DFT results

Compound; Space group; Method; Result
SrNI; C2/m; vdW-DF-cx; "unit-cell volume (12 atoms) 334.3 Å³; volume per atom 27.86 Å³"
MoReTe4; P-6m2; rev-vdW-DF2; "unit-cell volume 152.9 Å³; number of atoms in the cell 6; volume per atom 25.49 Å³"
LaYAl2O6; P4/mmm; RPBE; "unit cell volume 109.0 Å³; number of atoms in the cell 10"
Er3Rh2Ge3; Cmcm; r²SCAN; volume of the unit cell (32 atoms) 620.8 Å³
Rb4PoO4; P-1; r²SCAN; "volume of the unit cell 422.8 Å³; number of formula units Z 2; volume per atom 23.49 Å³"
Ba2TiOF6; Cc; r²SCAN; "unit cell volume 624.0 Å³; number of atoms in the cell 40"
PtRu3Zr4Ge4; Pm; GGA-PBEsol; unit cell volume (Z = 1) 198.2 Å³
AlGeTaO6; P-31c; r²SCAN+U; "cell volume V 174.8 Å³; number of formula units Z 2"
NiCoRuSi6; Imm2; PET-OMat-S (machine-learned potential); "conventional cell volume 248.8 Å³; number of atoms in the cell 18; volume per atom 13.82 Å³"
V2Zn5In; C222; PET-OMat-S (machine-learned potential); "unit-cell volume (Z = 2) 255.1 Å³; volume per atom 15.94 Å³"
Ga3AlIr4Ba8; R3m; HSE06; "conventional cell volume (hexagonal axes) 1809 Å³; number of formula units Z 3"
CrScK2F6; Fm-3m; r²SCAN+U; "unit cell volume 636.8 Å³; number of atoms in the cell 40"
GaIrTi; F-43m; r²SCAN; "unit cell volume (12 atoms) 210.8 Å³; volume per atom 17.57 Å³"
GeSi3O8; P3; r²SCAN; unit-cell volume (12 atoms) 193.9 Å³
NbAg5; P4/mmm; r²SCAN; "unit cell volume (Z = 1) 103.7 Å³; volume per atom 17.28 Å³"
MoNb; Cmm2; GGA-PBEsol; "cell volume (12 atoms) 195.6 Å³; volume per atom 16.30 Å³"